First-principles data

We ran r²SCAN on AgPdO(AsO4) (C2/c, #15) and found that its volume-normalised absorption cross-section of a small spherical particle in water over 400–700 nm is 18 μm²/μm³ and its volume-normalised absorption cross-section of a small spherical particle in water over 700–1350 nm is 7.9 μm²/μm³.
We ran r2SCAN+rVV10 on VS4At (P-1, #2) and found that its density of states at the Fermi level with spin-orbit coupling is 0.18 per eV per atom.
When Sc3Pd4Al (I4/mmm, #139) is calculated with r²SCAN, the unscreened Drude ħω_p is 5.03 eV, the minimum principal-axis bare plasma energy ħω_p,min is 4.95 eV, the ħω of the lowest plasmon is 12.44 eV, the localised surface plasmon Q factor (−ε1/ε2) for 633 nm light is 1.1, the solar-weighted absorptance of an optically thick sample is 36 % and the T_vis of a 10 nm film is 58 %.
When SbAs5S3Se6 (Cm, #8) (-1.5% uniaxial strain along [100]) is calculated with GLLB-SC, the computed band-gap energy is 0.9 eV.
We ran r2SCAN+U and HSE06 on tetragonal spinel cadmium manganite and found that its high-frequency dielectric constant ε∞ is 4.62, its ionic contribution to the dielectric constant is 6.75, its refractive index n is 2.15, its refractive index anisotropy (Δn) is 0.237, its below-bandgap Fresnel reflectance is 0.133 and its electronic polarizability volume is 11.0 Å³ per formula unit.
We ran r²SCAN on ordered Ta1.5Nb1.5Ru (Immm, #71) and found that its average Bader charge of Ta is 0.32 e, its average Bader charge of Nb is 0.50 e and its average Bader charge of Ru is -1.23 e.
When 4H-SiC covered by a-La0.5Y0.5O1.09N0.27 is calculated with r2SCAN with hybrid band edges (remark: a learned potential made the glass; this method failed a lab check: barrier for electrons), the electron barrier height is -0.164 eV.
When Li(H2Se)(SeH) (C2/m, #12) is calculated with HSE, the computed min. direct gap is 4.30 eV and the computed E_gap with SO coupling is 4.19 eV.
We ran r²SCAN on Sc4CoIr (C2/c, #15) and found that its Sc 3d PDOS at EF (states/eV/Sc atom) is 0.62, its Co 3d PDOS at EF (states/eV/Co atom) is 0.24 and its Ir 5d PDOS at EF (states/eV/Ir atom) is 0.21.
We ran r2SCAN with HSE06 band edges on Cl on O's site in BiMg2O2(PO4) (Pnma) (site 8d at 0.0 0.5 0.83, in the growth that favours it most) and found that its midgap formation energy is 2.43 eV.
We ran r2SCAN+U+rVV10 on InCrF6 (C2/m) and found that its elastic constant C46 is 6.6 GPa.
When P6/mmm ScB2(10-11) on Fm-3m CaS(100) is calculated with r2SCAN+rVV10, the shortest distance across the interface is 2.00 Å and the interfacial dipole energy is 1.57 eV.
When a (111) slab of Mn3Pt (P-4m2, #115) (Mn3Pt termination above Mn3Pt) is calculated with r²SCAN, the atom-projected moment m of the Mn atoms closest to the surface is 4.08 Bohr magnetons.
When electrons in bronze-phase titanium dioxide is calculated with HSE06 + SOC, the Seebeck coefficient (1e+18 cm⁻³ doping, 600 K) is -726 μV/K, the Seebeck coefficient (1e+19 cm⁻³ doping, 600 K) is -528 μV/K, the Seebeck coefficient (1e+20 cm⁻³ doping, 600 K) is -331 μV/K and the Seebeck coefficient (1e+21 cm⁻³ doping, 600 K) is -147 μV/K.
We ran r²SCAN on Ag2AuGaF6 (C2/m, #12) and found that its minimum Ga–F interatomic distance is 1.87 Å, its minimum Au–F interatomic distance is 2.02 Å and its minimum Ag–F interatomic distance is 2.31 Å.
We ran PBEsol + SOC on Sr2Pt2Cu (Immm, #71) and found that its ωp (E ∥ a) is 3.7 eV, its Drude plasma frequency along b is 4.6 eV and its plasma energy along the c axis is 3.1 eV.
When Na4NpO5 (I4/m, #87) is calculated with r²SCAN, the mean phonon frequency ⟨ω⟩ for Na atoms is 213 cm^-1, the mean phonon frequency ⟨ω⟩ for Np atoms is 161 cm^-1 and the mean phonon frequency ⟨ω⟩ for O atoms is 382 cm^-1.
When eta-Ti3N2 (R-3m) is calculated with r²SCAN, the ΔHf is -1.3 eV per atom.
When ordered RbNaSe0.5Te0.5 (P4mm, #99) is calculated with LDA, the single-crystal elastic constant C33 is 34.54 GPa, the single-crystal elastic constant C44 is 7.28 GPa, the νH is 0.304, the longitudinal wave speed cL in a polycrystal is 3.121 km/s, the transverse acoustic velocity vT in polycrystalline form is 1.657 km/s and the θD^el is 174.5 K.
We ran GGA-PBEsol on ordered Mg0.5Zn0.5O (P-6m2, #187) (+1% biaxial strain in the (10-10) plane) and found that its mean atomic volume is 11 A^3/atom.
When CsTlSnBr6 (P312, #149) is calculated with r2SCAN+rVV10, the basal-plane hole effective mass is 5.1 m_e and the hole effective mass along the c axis is 6.7 m_e.
We ran r2SCAN+rVV10 on Sr4Ir (Cmce, #64) and found that its minimum Sr–Ir interatomic distance is 2.86 Å.
We ran r2SCAN+rVV10 on C2H12FeN10O6 (P-1, #2) and found that its B0 is 28 GPa.
We ran SOGGA on La3RuSi (Pm-3m) and found that its frequency of the lowest Γ-point optical mode (negative values denote imaginary frequencies) is -33.25 cm^-1.
We ran r²SCAN on TiTa2Ru5B2 (P4/mbm, #127) and found that its ħω_p is 2.58 eV, its r.m.s. Fermi speed is 3.83 ×10⁵ m/s, its ρλ is 31.0 ×10⁻¹⁶ Ω m², its lowest Drude plasma frequency is 1.52 eV, its ħω_p (max) is 3.92 eV and its ρλ product along the best axis is 15.2 ×10⁻¹⁶ Ω m².
We ran r²SCAN on LaMnGa6 (P4/mmm, #123) and found that its La 5d PDOS at EF (states/eV/La atom) is 0.27, its La 4f PDOS at EF (states/eV/La atom) is 0.15, its Mn 3d PDOS at EF (states/eV/Mn atom) is 0.47, its Ga 4s PDOS at EF (states/eV/Ga atom) is 0.049 and its Ga 4p PDOS at EF (states/eV/Ga atom) is 0.20.
When WMnNi2 (I4/mmm) is calculated with r²SCAN, the magnetic moment at the W site is -0.51 Bohr magnetons, the magnetic moment at the Mn site is 2.76 Bohr magnetons and the magnetic moment at the Ni site is 0.11 Bohr magnetons.
We ran HSE06 + SOC on the ZnSe/AlAs heterojunction, coherently strained to (110)-oriented GaAs (remark: this method failed a lab check: barrier for electrons) and found that its Ec(second layer) - Ec(first layer) is 0.173 eV.
We ran r²SCAN on Mg16IrAl12 (Cm, #8) and found that its ħω_p is 3.34 eV, its r.m.s. Fermi speed is 4.90 ×10⁵ m/s, its ρλ is 23.2 ×10⁻¹⁶ Ω m², its lowest Drude plasma frequency is 3.20 eV, its ħω_p (max) is 3.45 eV and its ρλ product along the best axis is 21.6 ×10⁻¹⁶ Ω m².
When Sr2Cu3AuGa4 (P-4m2) is calculated with r²SCAN, the density of states at the Fermi level with spin-orbit coupling is 0.43 per eV per atom.
We ran r²SCAN on ScSi4B18C (C2/m, #12) (at 600 K) and found that its frequency at which the normalised accumulated lattice thermal conductivity for 100 nm crystallites reaches 50% is 173 cm^-1 and its frequency at which the normalised accumulated lattice thermal conductivity for 100 nm crystallites reaches 90% is 467 cm^-1.
We ran r²SCAN on Sr4Hf3O10 (Cmce) and found that its average Bader charge of Sr is 1.61 e, its average Bader charge of Hf is 2.67 e and its average Bader charge of O is -1.45 e.